Crystal  Space group  Functional  Result
La4Pd3Cu  No. 25  r2SCAN  interband imaginary permittivity ε″ at 3 eV 11; interband imaginary permittivity ε″ at 5 eV 7.3
Ba3Sr2Ca4Mg3Si6O24  No. 143  HSE06  calculated band gap with SOC 6.80 eV